Compound & Symmetry & Theory & Remark & Total spin moment per formula unit [μB] \\
\hline
Sc$_2$Zr$_3$WN$_6$ & C2/m, monoclinic & r2SCAN meta-GGA & - & 0.00 \\
CrVAs2Cl2 & P-6m2 & DFT-LDA & - & 0.41 \\
K2BaMo2O8 & R-3m & r²SCAN+rVV10 & - & 0.00 \\
HfVO$_4$ & P2$_1$, monoclinic & HSE06 hybrid DFT & another spin order may be lower & 1.00 \\
NbV$_3$O$_8$ & C2/m, monoclinic & WC & another spin order may be lower & 3.99 \\
Hf$_2$TiVO$_8$ & C222, orthorhombic & r2SCAN meta-GGA & another spin order may be lower & 1.00 \\
CsBiTe$_2$ & R$\bar{3}$m, rhombohedral & r²SCAN+rVV10 & - & 0.00 \\
Cr$_2$GaN & R3m, rhombohedral & HSEsol & another spin order may be lower & 4.80 \\
TiVO4 & Pmn21 & revPBE & - & 1.00 \\
PbMnO$_3$ & R3m, rhombohedral & r²SCAN+U & - & 2.83 \\
Fe$_{12}$GaSn & P2/m, monoclinic & r2SCAN meta-GGA & another spin order may be lower & 30.80 \\
LiSrBi$_2$Br & I4/mmm, tetragonal & r2SCAN meta-GGA & - & 0.00 \\
K$_8$Ag$_8$Bi$_7$ScCl$_{40}$ & P$\bar{1}$, triclinic & HSEsol & - & 0.00 \\
VGaO$_2$F$_2$ & C2/c, monoclinic & PBE+U & another spin order may be lower & 2.00 \\
Fe$_3$PtNi$_3$ & R3m, rhombohedral & r2SCAN meta-GGA & another spin order may be lower & 11.26 \\
ZnCo4Se8 & F-43m & r2SCAN meta-GGA & - & 0.00 \\
TaWCo$_6$ & P4/mmm, tetragonal & SCAN & doubtful; another spin order may be lower & 2.52 \\
MgMn$_3$Au$_2$Te$_{12}$ & Pm, monoclinic & r2SCAN meta-GGA & the magnetic order is undecided & 13.05 \\
Li2PdTe & Fm-3m & r²SCAN+rVV10 & - & 0.00 \\
Fe$_2$Ir$_5$Si & Pbam, orthorhombic & r2SCAN meta-GGA & not the ground state & 9.08 \\
MnTe & Cmcm & DFT-LDA & - & 0.00 \\
Fe(OH)2 & P-3m1 & r2SCAN meta-GGA & - & 0.00 \\
TaMnNi$_2$Pt$_4$ & I4/mmm, tetragonal & r2SCAN meta-GGA & - & 0.00 \\
SrCaAg2P2 & P-3m1 & HSE06 hybrid DFT & - & 0.00 \\
FeRh5 & C2/m & r2SCAN meta-GGA & - & 0.00 \\
Mn3Al & Fm-3m & DFT-LDA & not the ground state & 1.72 \\
AlO(OH) & Pmn2$_1$, orthorhombic & r²SCAN+rVV10 & - & 0.00 \\
Mn$_5$FeNi$_4$ & P4/m, tetragonal & EV93 & another spin order may be lower & 23.42 \\
Pt$_2$CuIn & P4/mmm, tetragonal & r2SCAN meta-GGA & - & 0.00 \\
MoVS$_2$Se$_2$ & P3m1, trigonal & DFT-LDA & - & 0.45 \\
SrFe$_2$O$_6$ & P$\bar{3}$1m, trigonal & OFR2 & not the ground state & 6.00 \\
Co$_4$Be$_3$P & P1, triclinic & r2SCAN meta-GGA & - & 0.00 \\